When BaHfAs2O8 in C2/m is calculated with DFT-r2SCAN, the conduction-band effective mass is 0.72 m0. We ran DFT-r2SCAN on Mo2FeSe4 in P-1 and found that its conduction-band effective mass is 0.58 m0. We ran r2SCAN, without spin-orbit coupling, over all directions on Lu2O2S in P-3m1 and found that its conduction-band effective mass is 0.67 m0. When BaHgCdBr6 in P312 is calculated with r2SCAN+rVV10, the conduction-band effective mass is 0.53 m0. When Mg3SrBaO5 in Imm2 is calculated with DFT-r2SCAN, the conduction-band effective mass is 0.49 m0. We ran r2SCAN+rVV10 on KCaGeCl5 in C2/c and found that its conduction-band effective mass is 1.90 m0. When CdMnMg2SeTe3 in Pm is calculated with EV93 (remark: not the ground state), the conduction-band effective mass is 2.34 m0. When Rh4Sb4SeS3 in R3 (+3% biaxial strain in (0001), no Poisson relaxation) is calculated with SCAN+rVV10 (remark: doubtful), the conduction-band effective mass is 0.40 m0.